iron gallium silicide Fe5Ga2Si (R-3m), double counting: fixed, bands: r2scan, kelvin: 600 | r²SCAN+DMFT at 600 K with a fixed double counting (remark: sensitive to the assumed scattering) | paramagnetic PF (DMFT, 600 K) 4.0 μW/(cm K²)
Y6SnP2S3 (C2/m) | r2SCAN | density of states at the Fermi energy including spin-orbit interaction 0.29 per eV per atom
strontium hafnium manganese oxide Sr3HfMn2O9 (P-3m1) | SevenNet-l3i5 (machine-learned potential) (remark: without LO-TO splitting) | highest Γ-point phonon frequency 786 1/cm
rubidium copper mercury fluoride RbCuHgF6 (Imma) | r2SCAN | VB1–VB2 splitting in the spin channel of the VBM 0.37 eV
Zr2WTi3 (R-3m) | PET-OMat-S (machine-learned potential) | ΔEf 0.08 eV/atom
ML PtTe2 contacted by TiC(100) | r²SCAN+rVV10 | unrelaxed work of separation W_sep 0.552 J/m2 | interfacial separation d_int 2.86 Å | WF of the contact 4.562 eV | VL shift on addition of the two-dimensional layer -0.071 eV
GdCOB (Cm) | r2SCAN | Pugh ratio (K/G) 2.45 | longitudinal wave velocity 6.65 km/s | transverse sound velocity 3.42 km/s | average speed of sound 3.83 km/s | Debye temperature θD 491 K | minimum lattice contribution to the thermal conductivity 1.4 W m⁻¹ K⁻¹
strontium tellurite (C2) | HSE06 | calculated band gap 4.71 eV
pyrite-type ruthenium disulfide | r²SCAN0 | calculated band gap 2.91 eV; vs measured: band gap 1.25 eV (pyrite, n-type)
intermetallic ZrRh5 (Cmmm) | MACE-MPA-0 (machine-learned potential) | frequency of the lowest Γ-point optical mode (negative values denote imaginary frequencies) 114.0 1/cm
zirconium titanium telluride ZrTiTe4 (P2/m), +1.2% (100) biaxial strain | HSE06+D3(BJ) | frequency of the lowest Γ-point optical mode (negative values denote imaginary frequencies) 64.02 1/cm
BaCaAmSbO6 (C2/c) | r2SCAN | principal component of the electric field gradient at the barium site -8.29 ×10²¹ V/m² | Ba-site field-gradient asymmetry parameter 0.83 | magnitude of the Ba quadrupole coupling constant 47.3 MHz | highest Ba NQR frequency 26.2 MHz | principal component of the electric field gradient at the calcium site -4.49 ×10²¹ V/m² | Ca-site field-gradient asymmetry parameter 0.32